LuNiGa$_4$ (No. 63) was studied in r2SCAN meta-GGA, where its cell volume V equals 391.0 Å³ and its number of atoms in the cell equals 24.
VMn$_2$Ga$_5$ (No. 139) was studied in r2SCAN meta-GGA, where its unit cell volume equals 231.2 Å³ and its number of formula units Z equals 2.
K$_2$Na$_3$V$_5$O$_{10}$ (No. 166) was studied in r2SCAN meta-GGA, where its volume of the conventional unit cell (hexagonal axes) equals 662.4 Å³ and its number of formula units Z equals 3.
CdZnO$_2$ (No. 156) was studied in HSE06 hybrid DFT, where its conventional cell volume equals 56.16 Å³ and its number of atoms in the cell equals 4.
niobium carbide (NbC) (No. 187) was studied in GGA-PBEsol, where its cell volume V equals 22.69 Å³ and its number of atoms in the cell equals 2.
Ba2MgSe2I2 (I4/mmm) was studied in GGA-PBEsol, where its unit cell volume equals 464.9 Å³, its number of formula units Z equals 2 and its volume per atom equals 33.21 Å³.
BaSrSc$_4$O$_8$ (No. 1) was studied in MACE-MPA-0 (machine-learned potential), where its cell volume V equals 259.7 Å³ and its number of formula units Z equals 1.
Within SevenNet-0 (machine-learned potential), SmZnSi (No. 129) is found to have a unit cell volume of 121.5 Å³ and a number of formula units Z of 2.
NiAs-type BaO (P63/mmc) was studied in MACE-MPA-0 (machine-learned potential), where its unit cell volume equals 86.53 Å³ and its number of atoms in the cell equals 4.
K$_2$TlYO$_4$ (No. 10) was studied in r2SCAN meta-GGA, where its unit cell volume equals 127.0 Å³ and its number of atoms in the cell equals 8.
Within r2SCAN meta-GGA, Ca2ZrTiSi2O10 (P-1) is found to have a unit cell volume of 193.8 Å³, a number of formula units Z of 1 and a volume per atom of 12.11 Å³.
Within MACE-MPA-0 (machine-learned potential), WMn$_2$Ga (No. 123) is found to have a cell volume of 52.42 Å³, a number of atoms in the cell of 4 and a volume per atom of 13.10 Å³.
Pb7HgTi12O32 (Cm) was studied in HSE06+D3, where its unit cell volume (104 atoms) equals 1369 Å³.
Hg$_4$SeTe$_3$ (No. 115) was studied in Stillinger-Weber (force field), where its unit-cell volume equals 258.0 Å³ and its number of formula units Z equals 1.
CrWF$_6$ (No. 148) was studied in r²SCAN+rVV10, where its volume of the conventional unit cell (hexagonal axes) equals 294.0 Å³ and its number of atoms in the cell equals 24.
Within GGA-PBEsol, LiZrIrSn (No. 129) is found to have a volume of the unit cell (Z = 2) of 138.6 Å³.
Within r2SCAN meta-GGA, Cu$_2$GeSTe$_2$ (No. 44) is found to have a volume of the conventional unit cell (Z = 2) of 285.2 Å³.
Y2CuO4 (Cmce) was studied in r²SCAN+U, where its unit-cell volume (Z = 4) equals 351.4 Å³.
Within GGA-PBEsol, W$_3$MoO$_{12}$ (No. 25) is found to have a cell volume V of 222.9 Å³ and a number of formula units Z of 1.
Sn4S3Te5 (Pm) was studied in rev-vdW-DF2, where its unit cell volume (12 atoms) equals 339.8 Å³ and its volume per atom equals 28.31 Å³.
Cs2YScSe4 (P-3m1) was studied in HSE06 hybrid DFT, where its unit cell volume (8 atoms) equals 246.4 Å³ and its volume per atom equals 30.80 Å³.
Within MACE-MPA-0 (machine-learned potential), Zn$_4$Te$_3$Se (No. 215) is found to have a cell volume of 226.1 Å³ and a number of formula units Z of 1.
C$_{14}$H$_{14}$F$_2$N$_2$OZn (No. 2) was studied in rVV10, where its volume of the conventional unit cell equals 633.5 Å³ and its number of atoms in the cell equals 68.
Mg$_2$Sn$_3$O$_8$ (No. 186) was studied in r2SCAN meta-GGA, where its unit-cell volume (26 atoms) equals 314.6 Å³ and its volume per atom equals 12.10 Å³.
WMoSe$_4$ (No. 187) was studied in GFN1-xTB (tight binding), where its cell volume equals 116.1 Å³ and its number of formula units Z equals 1.
Within r2SCAN meta-GGA, SrAcFe$_3$O$_7$ (No. 4) is found to have a unit cell volume of 360.2 Å³ and a number of atoms in the cell of 24.
Within HSE06 hybrid DFT, MgNiGa (I4mm) is found to have a unit cell volume (Z = 2) of 87.59 Å³.
Within r2SCAN meta-GGA, Sc4Ir3Ag (R-3m) is found to have a volume of the unit cell (hexagonal axes, 24 atoms) of 414.2 Å³.
YAc$_3$P$_2$N$_6$ (No. 164) was studied in r2SCAN meta-GGA, where its volume of the unit cell equals 198.6 Å³ and its number of formula units Z equals 1.
PtPdGeSi (Pmn21) was studied in GGA-PBEsol, where its volume of the unit cell equals 122.8 Å³ and its number of formula units Z equals 2.
Y$_3$Zn$_2$Si$_4$ (No. 12) was studied in GGA-PBEsol, where its unit-cell volume equals 334.5 Å³, its number of formula units Z equals 2 and its volume per atom equals 18.58 Å³.
cubic perovskite cesium calcium hydride was studied in HSE06 hybrid DFT, where its volume of the unit cell equals 98.14 Å³, its number of formula units Z equals 1 and its volume per atom equals 19.63 Å³.